First-principles data

BaSrAuN (Cmcm); r²SCAN shifted to the HSE06 gap + SOC; calculated E_onset − Eg: 0.14 eV; optical absorption edge at 10 μm⁻¹ (direct transitions only): 1.06 eV; absorption coefficient at 589 nm from direct transitions: 45 per μm; ideal solar cell efficiency η (thickness L = 0.5 μm, direct absorption): 0.1 %
CdSnGeAsP (P1); DFT-r2SCAN; D(EF): 0.036 per eV per atom
C11H15NO2 (P21); r²SCAN+rVV10; distance to the convex hull: 141 meV atom⁻¹; E_coh per atom: 4.72 eV/atom; ρ: 1.35 g/cm³
Cr7S8 (C2/m), with the lattice vectors of Cr7Se8; v2-sregTM; total magnetic moment per atom: 1.64 μB/atom
Li4OBrI (I4mm); DFT-HSE06; calculated direct gap Eg,dir: 5.600 eV
PbCd2O4 (Pbam); DFT-r2SCAN; mean Bader effective charge QB of Pb: 2.09 e; mean Bader effective charge QB of Cd: 1.30 e; mean Bader effective charge QB of O: -1.17 e
RbRuF4 (Amm2); DFT-HSE06; calculated energy gap: 2.28 eV
Ba6Sr8Ir (R-3); DFT-r2SCAN; asymmetry parameter of the electric field gradient at Ba: 0.80
Zn(NO3)2 (R-3); DFT-r2SCAN; rms displacement of Zn along c at 298 K: 0.110 angstrom; square root of the mean-square displacement (MSD) of Zn along an axis normal to c at 298 K: 0.112 angstrom; rms displacement of N along c at 298 K: 0.102 angstrom; square root of the mean-square displacement (MSD) of N along an axis normal to c at 298 K: 0.105 angstrom; rms displacement of O along c at 298 K: 0.132 angstrom; square root of the mean-square displacement (MSD) of O along an axis normal to c at 298 K: 0.125 angstrom
NiPdUO6 (P42nm); r²SCAN+U shifted to the HSE06 gap; refractive index for 589 nm light polarised normal to the c axis: 2.96; refractive index at 589 nm for light polarized along c: 2.98
Mn3BrCl7 (P3m1); r²SCAN+U+rVV10; NN Mn–Cl separation: 2.39 angstrom; NN Mn–Br separation: 2.69 angstrom
ScHf2Ru3 (P-3m1); DFT-r2SCAN; Drude plasma energy ħΩ_p: 5.29 eV; rms band velocity at the Fermi level: 8.05 ×10⁵ m/s; ρ0 × λ: 14.5 ×10⁻¹⁶ Ω m²; minimum plasma energy ħω_p: 5.16 eV; largest intraband plasma frequency: 5.34 eV; ρλ product along the best axis: 14.2 ×10⁻¹⁶ Ω m²